Simulation summary

DD-r2SCANH predicts that the point defect Ga$_\text{i}^{0}$ in orthorhombic SrGa$_2$B$_2$O$_7$ (Cmcm) (48-atom cell) has a calculated ε(lowest unoccupied) − ε(highest occupied) of 2.982 eV, a total spin moment m$_s$ of the cell of 1 μ_B and a largest local magnetic moment (spin contribution) of 0.280 μ_B.
DFT (r2SCAN) predicts that trigonal HfTi$_3$Sn$_2$C$_2$ (P3m1) has a Bader volume averaged over Hf sites of 13.6 Å3, a Bader volume averaged over Ti sites of 10.0 Å3, a Bader volume averaged over Sn sites of 26.4 Å3 and a Bader volume averaged over C sites of 14.0 Å3.
DFT (r2SCAN) gives orthorhombic Cu$_3$Zn$_2$Al (Cmmm) a volume per atom of 13 Å3/atom.
r2SCAN+rVV10 predicts that a (0001)-oriented surface of trigonal Ga$_2$S$_3$ (P321) has a surface ionization potential of 5.6 eV.
r2SCAN with HSE06 band edges predicts that the point defect Si$_\text{Ga}$ in monoclinic SrGa$_2$O$_4$ (P2$_1$/c) (site 4e at 0.26 0.61 0.93, in the growth that favours it most) (remark: further charges may be stable) has a midgap formation energy of -0.63 eV.
DFT (r2SCAN) predicts that tetragonal Ir$_4$Zn$_3$Si (I4/mmm) has a calculated band gap in the presence of spin-orbit coupling of 0.00 eV.
hybrid DFT (HSE06) gives monoclinic Hf$_2$GePtS$_8$ (C2/m) a calculated energy band gap of 1.3 eV.
r2SCAN with HSE06 band edges predicts that the point defect Se$_\text{Si}$ in orthorhombic Mg$_2$SiSe$_4$ (Pnma) has an unpaired electron count at charge +2 of 0.00, an unpaired electron count at charge +1 of 1, an unpaired electron count at charge 0 of 0.00, an unpaired electron count at charge -1 of 1, an unpaired electron count at charge -2 of 0.00 and an unpaired electron count at charge -4 of 0.00.
DFT (r2SCAN) predicts that NpPtPH (P3m1) has a CIE L* of 68, a CIELAB a* (+ red, − green) of 4, a b* (CIELAB color) of -1 and a colour coordinate C* (CIELAB) of 4.
r2SCAN+U predicts that monoclinic CrRuO4 (P2/c) has an incompressibility of 221 GPa.
DFT (r2SCAN) predicts that tetragonal Au$_5$Zn$_4$In (P4/mmm) has a Bader volume averaged over Au sites of 20.4 Å3, a Bader volume averaged over Zn sites of 11.4 Å3 and a Bader volume averaged over In sites of 17.7 Å3.
DFT (r2SCAN) predicts that Ru-99 Moessbauer spectrometry of tetragonal Ta$_3$Fe$_2$Ru (P4/mmm) has an isomer shift (IS) at the Ru site relative to Ru metal of 0.03 mm/s, an eQV_zz(Ru) of -0.09 mm/s, a ruthenium electric field gradient (V$_{zz}$) of -1.19 ×10²¹ V/m² and an asymmetry parameter η of the Ru EFG tensor of 0.00.
DFT (r2SCAN) predicts that orthorhombic Y$_3$Ni$_2$Rh$_2$Si$_4$ (Immm) has an interband contribution to ε$_2$ at 3 eV of 9.2 and an interband contribution to ε$_2$ at 5 eV of 8.5.
r2SCAN+rVV10 gives an InF$_3$ (0001) [R$\bar{3}$c]/NiTiO$_3$ (0001) [R$\bar{3}$] stack a work of separation (WoS) of 1.36 J m-2, a minimum interfacial distance of 1.99 Å and an interface dipole potential step ΔV of 1.31 eV.
r2SCAN+rVV10 gives orthorhombic TlAgUSe$_3$ (Cmcm) a mean Bader charge on thallium atoms of 0.61 e, a mean Bader charge on silver atoms of 0.17 e, a mean Bader charge on uranium atoms of 1.95 e and a mean Bader charge on selenium atoms of -0.91 e.
r2SCAN with HSE06 band edges predicts that WNi4 on AlGaN2(000-1) (remark: this method failed its lab check) has an electron barrier height of 2.46 eV and a hole barrier height of 1.72 eV.